Calculated properties

barium bismuth oxyborate (P2₁/m), at a temperature of 300 K by r²SCAN -> frequency below which phonons contribute 50% of κ_L in 100 nm grains 50 cm^-1, frequency below which phonons contribute 90% of κ_L in 100 nm grains 238 cm^-1
Mg₂AsN₃ (Cmc2₁) by the RPA on formation and cohesion (on r2SCAN's orbitals) (remark: from grey As) -> random-phase-approximation (RPA) formation energy -0.66 eV atom⁻¹
La₂PdPt (Amm2) by r²SCAN -> computed VBM–CBM gap 0.0 eV
Sc₂CuGa₃ (Pmm2) by r²SCAN -> C11 121 GPa, C12 59.7 GPa, C13 57.4 GPa, C22 204 GPa, C23 62.4 GPa, C33 209 GPa
Sc₂Te (Immm) by r²SCAN -> Sc 3d contribution to N(E_F) in states per eV per Sc atom 0.72, Te 5s contribution to N(E_F) in states per eV per Te atom 0.010, Te 5p contribution to N(E_F) in states per eV per Te atom 0.059
ordered Si₀.₅Ge₀.₅, Gaᵢ migration, ordered zinc-blende, q=+1 by RPA+ on HSE06's orbitals -> energy barrier for migration in three dimensions 1.38 eV
Nd₃Ru₄Ge₁₃ (Pm-3n) by r²SCAN -> heat of formation -0.4 eV atom⁻¹
carbon ditelluride (P4₂/mnm) by HSE06+D3(BJ) -> computed direct gap E_g,dir 1.875 eV